DFT results

Task: estimate the DFT-r2SCAN result for Zr6Ru5Al7 in P63/mcm.
Answer: unit cell volume (36 atoms) 602.6 Å³

Task: estimate the r2SCAN+U result for double perovskite La2FeCrO6 in P21/c.
Answer: unit cell volume 240.4 Å³ and number of formula units Z 2

Task: estimate the DFT-PBEsol result for Sn2CdSeTe2 in P3m1.
Answer: volume of the unit cell 168.6 Å³ and number of atoms in the cell 6

Task: estimate the DFT-HSE06 result for monoclinic Ga2S3.
Answer: cell volume (20 atoms) 446.4 Å³

Task: estimate the DFT-r2SCAN result for RaY2Se4 in Pnma.
Answer: unit-cell volume 837.8 Å³ and number of atoms in the cell 28

Q: What does DFT-r2SCAN give for zinc-blende HgS (remark: doubtful)?
A: The unit-cell volume (Z = 4) is 210.7 Å³.

Q: What does DFT-r2SCAN give for SrWN3 in C2/m?
A: The cell volume V (20 atoms) is 303.8 Å³.

Task: estimate the DFT-r2SCAN result for B82-Zr2Al in P63/mmc.
Answer: conventional cell volume 123.4 Å³ and number of formula units Z 2

Q: What does DFT-r2SCAN give for ZrOsH6 in F-43m?
A: The volume of the conventional unit cell is 272.6 Å³ and the number of formula units Z is 4.

Q: What does r2SCAN+rVV10 give for Ca2ZnBr6 in Cm?
A: The cell volume is 555.3 Å³ and the number of formula units Z is 2.

Q: What does DFT-PBE give for antiperovskite Ca3NSb?
A: The cell volume (Z = 1) is 115.1 Å³.

Q: What does DFT-HSE06 give for La2Se3 in Pnma?
A: The volume of the conventional unit cell (Z = 4) is 562.6 Å³ and the volume per atom is 28.13 Å³.

Task: estimate the DFT-r2SCAN result for CsTi2SbO6 in P21/m.
Answer: unit cell volume (Z = 2) 381.6 Å³

Task: estimate the DFT-PBE result for SnSi3O8 in C2.
Answer: cell volume V (24 atoms) 393.1 Å³

Q: What does DFT-r2SCAN give for Hf3Ni2Si2Ge2 in Cm?
A: The cell volume is 277.6 Å³ and the number of atoms in the cell is 18.

Task: estimate the r2SCAN+U result for Rb2GeVF6 in Fm-3m.
Answer: volume of the unit cell (40 atoms) 638.8 Å³